Calculated properties

We ran r²SCAN+U+rVV10 on Fe6 Ni2 O15 Te2 (space group R32, no. 155) and found that its unit cell volume (hexagonal axes) is 881.2 Å³, its number of atoms in the cell is 75 and its volume per atom is 11.75 Å³.
We ran rSCAN on antifluorite Li2S (space group Fm-3m, no. 225) and found that its unit cell volume is 185.5 Å³ and its number of formula units Z is 4.
We ran DFT-PBEsol on Al2 Ge2 Y1 (space group P-3m1, no. 164) and found that its conventional cell volume is 101.6 Å³ and its number of formula units Z is 1.
When Ga3 Mg5 Na2 (space group I4/mmm, no. 139) is calculated with DFT-r2SCAN, the unit cell volume (20 atoms) is 453.4 Å³.
When Sr3Bi2 (space group R-3c) is calculated with DFT-PBE, the unit cell volume (hexagonal axes, 30 atoms) is 1405 Å³.
When I4 Li1 Rb2 Tl1 (space group P2/m, no. 10) is calculated with DFT-HSE06, the cell volume (Z = 1) is 349.9 Å³.
When A15 Ti3Ir is calculated with GAM, the conventional cell volume is 126.0 Å³, the number of formula units Z is 2 and the volume per atom is 15.76 Å³.
We ran rev-vdW-DF2 on GaB3N4 (space group C2/m) and found that its unit cell volume (Z = 4) is 321.3 Å³.
We ran HISS on Ag1 Cu4 Ta1 (space group F-43m, no. 216) and found that its volume of the unit cell is 320.2 Å³ and its number of atoms in the cell is 24.
When Al5 N2 P3 (space group R3m, no. 160) is calculated with BEEF-vdW, the unit cell volume (hexagonal axes) is 493.3 Å³ and the number of formula units Z is 3.
We ran r²SCAN+rVV10 on P2 Pb2 Sb1 Sn2 (space group R-3m, no. 166) and found that its cell volume (hexagonal axes, Z = 3) is 552.7 Å³ and its volume per atom is 26.32 Å³.
We ran MACE-MPA-0 (machine-learned potential) on Ge1 O8 Si1 Zr2 (space group I-4m2, no. 119) and found that its cell volume V is 283.2 Å³ and its number of formula units Z is 2.
We ran PET-MAD-S 1.6 (machine-learned potential) on Al1 N2 Y1 (space group P4/mmm, no. 123) and found that its volume of the unit cell (Z = 1) is 48.21 Å³.
When Ho1 Ir1 Si3 (space group I4mm, no. 107) is calculated with DFT-r2SCAN, the volume of the unit cell is 168.7 Å³, the number of atoms in the cell is 10 and the volume per atom is 16.87 Å³.
When Zn2SnSiN4 (space group Pc) is calculated with DFT-PBE, the conventional cell volume is 194.4 Å³ and the number of formula units Z is 2.
When Na2Sc5S6 (space group R-3m) is calculated with r²SCAN+rVV10, the cell volume (hexagonal axes, 39 atoms) is 773.0 Å³.
We ran r²SCAN+rVV10 on Cl3 Hg1 Rb1 (space group Pm-3m, no. 221) and found that its unit cell volume is 144.6 Å³ and its number of formula units Z is 1.
We ran DFT-HSE06 on In1 O1 (space group I4/mmm, no. 139) and found that its volume of the conventional unit cell (Z = 4) is 145.3 Å³.
When InPO4 (space group I-4) is calculated with DFT-PBE, the cell volume is 217.4 Å³, the number of formula units Z is 2 and the volume per atom is 18.12 Å³.
We ran DFT-r2SCAN on Ba4 S3 Se5 V2 (space group P1, no. 1) and found that its unit cell volume is 418.0 Å³ and its number of formula units Z is 1.
We ran BEEF-vdW on In1 Ni6 Ti1 (space group P4/mmm, no. 123) and found that its unit-cell volume (8 atoms) is 100.7 Å³ and its volume per atom is 12.59 Å³.
When Ba2 O6 Ru1 Tl1 (space group Fm-3m, no. 225) is calculated with DFT-PBEsol (remark: not the ground state), the unit cell volume (40 atoms) is 571.3 Å³.
When B1 K2 Li1 S3 (space group C2, no. 5) is calculated with DFT-r2SCAN, the unit-cell volume is 665.8 Å³ and the number of formula units Z is 4.
We ran DFT-r2SCAN on Cu2CdTiO4 (space group I-42m) and found that its volume of the conventional unit cell is 187.4 Å³, its number of atoms in the cell is 16 and its volume per atom is 11.71 Å³.